L21 AlMnCo2, Cu as a dilute alloying solute / DFT (r2SCAN) (remark: it replaces Co) / E_sol at the solubility limit -0.17 eV / volume change ΔV 3.9 Å³ per solute atom / solute magnetic moment 0.1 μ_B